First-principles data

- Zr4TaAl3 (I4/mcm), (411) surface: r²SCAN adsorption energy of whole H2 in r2SCAN -0.58 eV
- Ca-Pt-In compound CaPtIn5 (P4/mmm, No. 123), (112)-oriented surface: r²SCAN adsorption energy of whole H2 in r2SCAN -0.11 eV